R3c Ag3AsS3(11-20) on R-3m KErS2(0001) was studied in r2SCAN+rVV10, where its work of separation per unit area equals 0.58 J m-2, its shortest film–substrate distance equals 2.52 Å and its interface dipole (ID) equals 2.47 eV. Within r2SCAN+rVV10, AlSb(110) on top of Ca4Bi2O(001) is found to have a work of separation per unit area of 0.414 J m-2, a shortest film–substrate distance of 2.97 Å and an interface dipole (ID) of 0.962 eV. Within r2SCAN+rVV10, Co2Si(101) on top of YSi(111) is found to have a work of separation per unit area of 3.40 J m-2, a shortest film–substrate distance of 2.13 Å and a contact potential difference Φ(film) − Φ(substrate) of 1.34 eV. Within r2SCAN+rVV10, CdTe(110) on top of NaCl(100) is found to have a work of separation per unit area of 0.167 J m-2, a shortest film–substrate distance of 3.25 Å and an interface dipole (ID) of 0.102 eV. P4/mcc NbTe4(100) on Fm-3m TiC(100) was studied in r2SCAN+rVV10, where its work of separation per unit area equals 0.697 J m-2, its shortest film–substrate distance equals 2.24 Å and its contact potential difference Φ(film) − Φ(substrate) equals 0.229 eV. Within r2SCAN+rVV10, Ta2Se3(10-1) on top of AgInO2(01-12) (remark: this method failed a lab check: work of separation) is found to have a work of separation per unit area of 0.754 J m-2. Within r2SCAN+rVV10, Fm-3m ScN(100) on F-43m GaP(110) is found to have a work of separation per unit area of 0.554 J m-2, a shortest film–substrate distance of 2.04 Å and an interface dipole (ID) of -1.25 eV. Within r2SCAN+rVV10, HoAuSn(110) on top of InP(110) is found to have a work of separation per unit area of 1.52 J m-2, a shortest film–substrate distance of 2.57 Å and an interface dipole (ID) of -0.502 eV. Li(100) on top of Ag3Sn(001) was studied in r2SCAN+rVV10, where its work of separation per unit area equals 1.60 J m-2, its shortest film–substrate distance equals 2.64 Å and its contact potential difference Φ(film) − Φ(substrate) equals -1.38 eV. Ti3Al(10-10) on top of BaAg5(10-10) was studied in r2SCAN+rVV10, where its work of separation per unit area equals 2.76 J m-2, its shortest film–substrate distance equals 2.69 Å and its contact potential difference Φ(film) − Φ(substrate) equals -0.58 eV. Ta2O5(100) on top of AlF3(0001) was studied in r2SCAN+rVV10, where its work of separation per unit area equals 1.41 J m-2, its shortest film–substrate distance equals 1.76 Å and its interface dipole (ID) equals -1.94 eV. Within r2SCAN+rVV10, Ir2P(100) on top of CaS(100) (remark: this method failed a lab check: work of separation) is found to have a work of separation per unit area of 1.95 J m-2. Ba2ZnAs2(010) on top of MgO(100) was studied in r2SCAN+rVV10, where its work of separation per unit area equals 0.488 J m-2, its shortest film–substrate distance equals 2.98 Å and its interface dipole (ID) equals -0.0842 eV. Within r2SCAN+rVV10, Ba2NF(10-11) on top of Ho2O3(110) is found to have a work of separation per unit area of 1.23 J m-2, a shortest film–substrate distance of 2.22 Å and an interface dipole (ID) of -1.10 eV. Within r2SCAN+rVV10, AlSb(110) on top of rhombohedral CuAlO2(01-12) is found to have a work of separation per unit area of 0.98 J m-2, a shortest film–substrate distance of 1.92 Å and an interface dipole (ID) of 1.17 eV. InGaO3(0001) on top of Bi2O2Se(112) was studied in r2SCAN+rVV10, where its work of separation per unit area equals 0.990 J m-2, its shortest film–substrate distance equals 1.88 Å and its interface dipole (ID) equals 0.778 eV.